DFT results

1. BaPb (space group P-1): SevenNet-0 (machine-learned potential) volume of the conventional unit cell (Z = 4) 329.0 Å³
2. Ga16Ge7CS8 (space group I-4): r2SCANh volume of the conventional unit cell 1351 Å³, number of formula units Z 2
3. orthorhombic Ru2Si3: r2SCANh volume of the conventional unit cell (Z = 8) 542.8 Å³
4. Ca3CdCl4F4 (space group Pm, monoclinic): r2SCAN+D3(BJ) volume of the conventional unit cell (12 atoms) 238.9 Å³